LaFeO3 (Pnma, orthorhombic, for Fe) by measurement -> ordered moment 4.6 μB